monoclinic AlGa3Ir2Sc2 (Cm, monoclinic) was studied in r2SCAN, where its DOS at the Fermi level equals 0.55 per eV per atom.

amorphous Co65Ni20P15 alloy was studied in r2SCAN (remark: a learned potential made the glass; some cells are partly ordered), where its harmonic heat capacity at 100 K equals 0.240 J/(g K), its harmonic heat capacity at 150 K equals 0.326 J/(g K), its harmonic heat capacity at 200 K equals 0.372 J/(g K), its harmonic heat capacity at 250 K equals 0.399 J/(g K), its harmonic heat capacity at 300 K equals 0.415 J/(g K) and its harmonic heat capacity at 400 K equals 0.432 J/(g K).

orthorhombic ZnGdCsTe3 (Cmcm, orthorhombic) (at the r2SCAN+rVV10 geometry) was studied in CAM-B3LYP, where its theoretical E_g equals 4.68 eV. In the lab, it shows a band gap of 2.12 eV (orthorhombic, approximate).

Within HSE06, NdY3Mo8O30 (P1) (remark: 4f levels left out) is found to have a theoretical E_g of 4.95 eV.